- Ca3As2P [P-62m]: r2SCAN with spin–orbit coupling (remark: The undoped crystal's own electrons and holes change the coefficient by 10 μV/K or more up to 10¹⁹ per cm³ at 300 K, up to 10²⁰ at 600 K and up to 10²⁰ at 900 K, and the second set's often at heavier doping and lower temperature too. Those values, of which some even have their sign reversed, hang on the gap, and on giving electrons and holes the same relaxation time. r2SCAN usually makes a gap too narrow. HSE06 gives these bands a gap of 0.37 eV) carrier concentration n = p in the undoped material at 300 K 2.2e+18 per cm³, carrier concentration n = p in the undoped material at 600 K 1.6e+19 per cm³, carrier concentration n = p in the undoped material at 900 K 4.3e+19 per cm³
- Ag1 Li2 Pd3 Sc6 [Immm, orthorhombic]: PBEsol incompressibility 88 GPa
- Hf2S [P63/mmc]: MACE-MPA-0 (machine-learned potential) lowest ω_opt(Γ) (< 0 if imaginary) 60.01 cm^-1
- Na1 O5 P1 Tc1 [C2/c, monoclinic]: r²SCAN c-axis hole effective mass 0.35 m_0, mh* (⊥ bc plane) 32 m_0, effective hole mass parallel to b 41 m_0
- Ba3Sr3Sb4As2 [P-62m]: r2SCAN+rVV10 number of electrons in occupied 5p states per Ba atom 6.0, barium 5p band centre (filled states only, valence band top at zero) -13.33 eV, number of electrons in occupied 5s states per Sb atom 1.8, antimony 5s band centre (filled states only, valence band top at zero) -8.51 eV, number of electrons in occupied 5p states per Sb atom 4.5, antimony 5p band centre (filled states only, valence band top at zero) -1.61 eV
- In3 Ni1 Rh4 [Im-3m, cubic]: PBEsol computed Eg 0.00 eV
- YNb2B6 [P6/mmm]: r²SCAN density of states at the Fermi energy 0.23 per eV per atom
- Bi4 La1 Pa1 Sr2 [P2/m, monoclinic]: r2SCAN+rVV10 number of electrons in occupied 5d states per La atom 1.9, number of electrons in occupied 4f states per La atom 0.2, lanthanum 4f band centre (filled states only, valence band top at zero) -0.91 eV, number of electrons in occupied 6d states per Pa atom 2.8, number of electrons in occupied 5f states per Pa atom 1.6, protactinium 5f band centre (filled states only, valence band top at zero) -0.86 eV
- Al8 Ce1 Fe4 [I4/mmm, tetragonal]: r²SCAN magnetic moment 0.02 μB/atom
- Ca1 O4 Sb2 [I4/mmm, tetragonal]: r²SCAN me* 0.32 m_0
- ordered Sc7Hf0.5Ti0.5 [Amm2, orthorhombic]: r²SCAN number of electrons in occupied 3d states per Sc atom 1.9, occupied Sc 3d band center relative to the Fermi level -0.93 eV, number of electrons in occupied 5d states per Hf atom 3.2, occupied Hf 5d band center relative to the Fermi level -0.99 eV, number of electrons in occupied 3d states per Ti atom 2.8, occupied Ti 3d band center relative to the Fermi level -0.77 eV
- R-3c Al2O3(0001) on Im-3m Ta(111): r2SCAN+rVV10 (remark: this method missed its lab check) electronic contribution to the film's out-of-plane dielectric constant 3.09
- C1 O3 Rb1 [R-3c, rhombohedral], (11-20) plane strained biaxially by -3.6%, remaining dimensions unchanged: PBEsol strain energy Es 5.736 meV per atom, mean biaxial stress (tension positive) -1.435 GPa
- In8 La2 Pt1 [P4/mmm, tetragonal]: r²SCAN incompressibility 65 GPa
- WSnS2Se2 [R3m], at 4.5 GPa: r2SCAN+D3(BJ) a 3.402 angstrom, lattice parameter c 35.51 angstrom, density 7.343 g/cc, average nearest-neighbor distance 2.524 angstrom, shortest Sn–neighbor distance in the first coordination shell 2.531 angstrom, distance from Sn to its farthest first-shell neighbor 2.635 angstrom
- Sr3Ag2Fe2O5S2 [I4/mmm]: r²SCAN hull distance 27 meV per atom, E_coh per atom 4.83 eV atom⁻¹, density 5.64 g/cc
- Al2 As3 Ga1 [Imm2, orthorhombic]: HSE06 computed direct band gap 2.312 eV
- CaMgP2Te3Se3 [P1]: M06-SX computed direct band gap 2.547 eV
- cubic manganese hexafluorozirconate: r2SCAN+U shifted to the HSE06 gap n(0) 1.43, electronic contribution to the dielectric constant 2.04, refractive index at 589 nm 1.44, νd 65, energy at which direct absorption first reaches 1 per micrometre 7.12 eV, computed onset–gap separation (E_onset − E_gap) 1.22 eV
- Na5 Np1 O4 [C2/m, monoclinic]: r²SCAN me* 0.83 m_0
- Ag1 Pd3 Pt6 [P-3m1, trigonal]: r²SCAN bare plasma frequency ωpl 6.26 eV, RMS Fermi velocity 3.93 ×10⁵ m/s, λ × ρ0 6.13 ×10⁻¹⁶ Ω m², minimum plasma energy ħω_p 4.05 eV, largest intraband plasma frequency 7.11 eV, ρλ product along the best axis 4.74 ×10⁻¹⁶ Ω m²
- Cl6 Li1 Np1 Rb1 [P-31c, trigonal]: r2SCAN+rVV10 averaged Rb self-IFC 30 N/m, averaged Li self-IFC 23 N/m, averaged Np self-IFC 269 N/m, averaged Cl self-IFC 63 N/m
- yttrium selenite [P63/m, hexagonal]: r2SCAN shifted to the HSE06 gap n(0) 1.70, electronic contribution to the dielectric constant 2.90, refractive index at 589 nm 1.73, birefringence Δn at long wavelengths 0.077, birefringence (λ = 589 nm) 0.081, νd 41
- Ba2SnS4 [P21/m]: r2SCAN+rVV10 splitting of the top two valence bands 0.13 eV
- Ca2 N3 W1 [P-1, triclinic]: r2SCAN shifted to the HSE06 gap computed onset–gap separation (E_onset − E_gap) 0.15 eV, energy at which direct absorption first reaches 10 per micrometre 2.64 eV, direct absorption coefficient at 589 nm 2.6 per μm, ideal PCE at 0.5 μm absorber thickness (direct transitions only) 22.0 %
- Ta1 Te4 Tl3 [I-43m, cubic]: PBEsol (remark: doubtful) ⟨ε∞⟩ 11.22, mean long-wavelength refractive index 3.349
- Ba2Mg12Sn7 [P-3], 119Sn Mössbauer spectrum: r²SCAN mean IS (vs. CaSnO3 or SnO2) 1.82 mm/s
- Bi1 In3 O16 Ta4 [P1, triclinic]: HSE06 θD^el 403.2 K
- CoIn2GeO6 [R3]: r2SCAN+U cell volume per atom 11.1 A^3/atom
- Al2 O7 Si2 [C2/c, monoclinic]: r²SCAN pressure shift rate of the highest-frequency vibrational mode 5.5 cm-1/GPa, γi of the highest-frequency mode 0.67, lowest mode Grüneisen constant from 50 cm-1 upwards -0.66, bulk modulus of elasticity 138 GPa
- Si (100)–Zr5Si3 interface, with interfacial Sn: r2SCAN with HSE06 band edges (remark: this method failed its lab check) n-SBH 0.28 eV, p-SBH 0.83 eV
- Cd1 Mo1 O6 Sr2 [Fm-3m, cubic]: HSE06 computed Eg 3.56 eV